At the DFT-r2SCAN level, YZrW₄ [F4̄3m] (remark: metallic, and in good metals electrons carry most of the heat) shows a Pugh's ductility index (B/G) of 2.80, a longitudinal acoustic velocity of 4.69 km s⁻¹, a speed of sound (transverse waves) of 2.31 km s⁻¹, a mean sound speed of 2.59 km s⁻¹, a Debye temperature (ΘD) of 288 K and a minimum lattice thermal conductivity of 0.72 W/(m·K).
According to DFT-r2SCAN, Sc₇AsS₅ [Cmcm] has a compression modulus of 102 GPa.
According to DFT-PBEsol, Cd5Se4Te [I4/mmm] has a lowest zone-center optical phonon frequency (negative if imaginary) of 30.62 1/cm.
At the MACE-MPA-0 (machine-learned potential) level, a neutral Br-site vacancy in K₃OBr [P4/mbm] (30-atom cell, μi = μi(pure element)) shows an E_form of 4.0 eV.
According to DFT-PBEsol, Ag₆CdIn [P4/mmm] has a mean atomic volume of 18 Å^3/atom.
According to r2SCAN with HSE06 band edges, a Hf-site vacancy in hafnium titanate [I4₁/a] (at the chemical potential limit most favorable to the defect) has a formation energy at the VBM for charge state +4 of 1.78 eV, a formation energy at the VBM for charge state +3 of 2.75 eV, a formation energy at the VBM for charge state +1 of 5.25 eV, a formation energy at the VBM for charge state 0 of 6.67 eV, a formation energy at the VBM for charge state -1 of 8.37 eV and a formation energy at the VBM for charge state -2 of 9.81 eV.
According to PET-MAD-S 1.6 (machine-learned potential), CsAgI₂ [P4/nmm] has a lowest zone-center optical phonon frequency (negative if imaginary) of 19.45 1/cm.
At the DFT-r2SCAN level, Ta₂NiP [P2₁/m] shows a reflectivity for light of wavelength 450 nm of 48 %, a reflectivity for light of wavelength 550 nm of 51 %, a reflectivity for light of wavelength 633 nm of 53 % and a reflectivity for light of wavelength 650 nm of 53 %.